First-principles data

With DFT-PBEsol, we obtain for MgSc₅Ni₃Ag₃ [No. 44] a formation energy of -0.33 eV per atom.
With WC, we obtain for LiZrPdGa [No. 216] a formation energy of -0.67 eV per atom.
With r²SCAN+rVV10, we obtain for C₈H₄Cu₃N₇ [No. 15] a formation energy of 0.15 eV per atom.
Calculations on CsLiPuBr5 [C2/c] with r²SCAN+rVV10 yield a formation energy of -1.89 eV per atom.